Calculated properties

Task: estimate the r²SCAN result for zirconium iron antimonide (Zr5FeSb2) [I4/mcm, #140].
Answer: V/N 21.3 Å³ per atom

Task: estimate the r²SCAN+rVV10 result for a stack of two MnBi2Se4 monolayers (remark: this method failed a lab check: work of separation).
Answer: W_sep 0.294 J m-2

Task: estimate the r²SCAN with HSE06 band edges result for Sn on Ga's site in MgGaF5 [C2221].
Answer: ZPL energy for hole capture by the 0 charge state 6.13 eV, lattice reorganization energy λ (h⁺ capture, initial q = 0) 2.15 eV, ⟨ħω⟩ (h⁺ capture, initial q = 0) 60 meV, lower bound on the HR factor for hole capture at charge 0 35.6, classical activation barrier to radiationless hole capture at a centre of charge 0 1.85 eV and emission peak energy for radiative hole capture in charge state 0 3.98 eV

Task: estimate the r²SCAN+rVV10 shifted to the HSE06 gap result for NaInTe [Cmcm].
Answer: calculated absorption threshold measured from the band-gap energy 0.10 eV and ideal solar conversion efficiency of a 0.5 micron thick PV cell without phonon-assisted absorption 7.7 %

Task: estimate the r²SCAN result for Hg2As3P [C2, #5].
Answer: magnetic moment 0.00 μ_B/atom

Q: What does HSE give for magnesium cadmium zinc oxide (MgCd2ZnO4) [Pmm2, #25]?
A: The calculated minimum direct band gap is 0.161 eV.

Task: estimate the r²SCAN+rVV10 result for strontium gallium tin telluride (Sr2GaSnTe5) [Cmc2_1, #36].
Answer: average QTAIM charge of Sr 1.48 e, average QTAIM charge of Ga 0.67 e, average QTAIM charge of Sn 0.78 e and average QTAIM charge of Te -0.88 e

Q: What does HSE give for tetranickel nitride [Pm-3m, #221] (-2.4% biaxial strain in the (001) plane) (remark: doubtful: the cells may be in different spin or electronic states, so their differences needn't come from the stated change)?
A: The V/N is 10.1 Å³ per atom.

Q: What does HSE give for intermetallic Sc5RhAu4 (110) [P4/mmm, #123] (4.7 Å film)?
A: The D(E) averaged from about 0.2 eV below to about 0.2 eV above EF is 0.605 states/eV per atom.

Task: estimate the r²SCAN+rVV10 result for C6O11S [Pc, #7].
Answer: V/N 14.9 Å³ per atom

Q: What does r²SCAN+U give for AgCuNiF6 [P-31c]?
A: The vibrational free energy at 50 K is 47 meV per atom, the vibrational free energy at 100 K is 45 meV per atom, the vibrational free energy at 200 K is 32 meV per atom, the vibrational free energy at 298 K is 9 meV per atom, the vibrational free energy at 600 K is -99 meV per atom and the vibrational free energy at 1000 K is -300 meV per atom.

Task: estimate the r²SCAN result for Sc2MgNbC [P4/mmm].
Answer: λ_dip (reflectance) 440 nm and reflectance at the dip 40 %

Task: estimate the r²SCAN with HSE06 band edges result for an Al-on-Li antisite defect (AlLi) in potassium lithium aluminum phosphide (K2LiAlP2) [Ibam, #72] (in the growth that favours it most).
Answer: ΔEf(q = +2) with the Fermi energy at the VBM -1.76 eV, ΔEf(q = +1) with the Fermi energy at the VBM 0.10 eV and ΔEf(q = 0) with the Fermi energy at the VBM 2.42 eV

Task: estimate the GGA-PBEsol result for MnCo2In [Fm-3m].
Answer: elastic Debye temperature θD 392.9 K

Task: estimate the r²SCAN result for BaMgAl3 [I-4m2].
Answer: formation energy from the elements -0.23 eV per atom

Task: estimate the r²SCAN result for AlHf on amorphous Al2O3 (remark: a learned potential made the glass; this method failed a lab check: effective work function on HfO₂).
Answer: Φm,eff 3.75 eV